## InNbS3 [P21/m]
DFT-LDA results
atomic volume: 18.9 A^3/atom

## Co2PtNi8 [C2/m]
r²SCAN results
shortest interatomic contact: 2.429 Å

## cadmium diphosphide [I4122], H_i
r2SCAN with HSE06 band edges results
remark: further charges may be stable
transition level (+/-) above Ev: 1.34 eV
transition level (+/-) below Ec: 0.03 eV

## AgAu6Bi [P4/mmm]
r²SCAN results
average interband ε₂ between 800 and 2500 nm: 55

## La2SnS5 [Pbam], H_i
HSE results
donor level (+/0) above Ev: 0.59 eV
donor level (+/0) below Ec: 0.00 eV

## Ba3SrSn4O12 [Pmmm]
r²SCAN results
atomic volume: 13.9 A^3/atom

## PtInF6 [C2/m]
r2SCAN+rVV10 results
remark: elastically unstable
ρ: 6.34 g/cm³

## YMgPt2Ge2 [P-3m1]
r²SCAN results
bare conduction-electron plasma energy Ep: 5.46 eV
minimum unscreened ħω_p over polarizations: 4.11 eV
ħω of the lowest plasmon: 16.49 eV
quasi-static Q_LSPR (−ε1/ε2) at 633 nm: 0.27
solar energy absorption of an opaque layer: 43 %
luminous transmittance T_lum for a 10 nm thin film: 43 %